First-principles data

[DFT-r2SCAN] Rb2MgHg3F12 (R-3m): DOS at E_F with SOC = 0.29 per eV per atom
[DFT-r2SCAN] AlZr5Sb3 (P63/mcm): DOS at E_F with SOC = 0.43 per eV per atom
[DFT-r2SCAN] Co5Ta (Cmmm): DOS at E_F with SOC = 0.59 per eV per atom, E_coh with spin-orbit coupling = 5.12 eV/atom
[r2SCAN+rVV10] RhNi5Te12 (C2/m): DOS at E_F with SOC = 0.45 per eV per atom
[DFT-r2SCAN] Mg2AuGa2 (C2/m): DOS at E_F with SOC = 0.29 per eV per atom
[DFT-r2SCAN] SnZn2Ir4Mg (P4/mmm): DOS at E_F with SOC = 0.26 per eV per atom
[DFT-r2SCAN] GaIr3Sc2 (P63/mmc): DOS at E_F with SOC = 0.49 per eV per atom
[DFT-r2SCAN] Th8In (I4/mmm): DOS at E_F with SOC = 1.26 per eV per atom
[DFT-r2SCAN] Au2MgSc2 (P4/mbm): DOS at E_F with SOC = 0.70 per eV per atom
[DFT-r2SCAN] UCrLi2S4 (P2/m): DOS at E_F with SOC = 0.09 per eV per atom
[DFT-r2SCAN] Pt2ScY (P4/mmm): DOS at E_F with SOC = 0.55 per eV per atom, E_coh with spin-orbit coupling = 5.84 eV/atom
[DFT-r2SCAN] Ho3WB7 (Cmcm): DOS at E_F with SOC = 0.12 per eV per atom
[DFT-r2SCAN] Pt3Rh2Ta (Fddd): DOS at E_F with SOC = 0.86 per eV per atom, E_coh with spin-orbit coupling = 6.05 eV/atom
[DFT-r2SCAN] Sn6Au3La2 (Cmcm): DOS at E_F with SOC = 0.39 per eV per atom
[DFT-r2SCAN] AlCuNiHf (P-3m1): DOS at E_F with SOC = 0.43 per eV per atom, E_coh with spin-orbit coupling = 5.04 eV/atom
[DFT-r2SCAN] Pd9WMg2 (P4/mmm): DOS at E_F with SOC = 0.52 per eV per atom
[DFT-r2SCAN] In2AuSrGe (I4mm): DOS at E_F with SOC = 0.22 per eV per atom
[DFT-r2SCAN] Fe3Ta5 (P63/mcm): DOS at E_F with SOC = 0.88 per eV per atom, E_coh with spin-orbit coupling = 6.34 eV/atom
[DFT-r2SCAN] AlZnAu6Sr2 (C2/m): DOS at E_F with SOC = 0.38 per eV per atom
[DFT-r2SCAN] AuPtMg2Ba (I4mm): DOS at E_F with SOC = 0.40 per eV per atom
[DFT-r2SCAN] GaAu2Y (R-3m): DOS at E_F with SOC = 0.38 per eV per atom
[DFT-r2SCAN] PdNi3TiZrHfAs4 (Pm): DOS at E_F with SOC = 0.18 per eV per atom
[DFT-r2SCAN] Y6C3TeS2 (C2/m): DOS at E_F with SOC = 0.018 per eV per atom
[DFT-r2SCAN] CaLa2MgIr (P4/mmm): DOS at E_F with SOC = 0.54 per eV per atom, E_coh with spin-orbit coupling = 3.92 eV/atom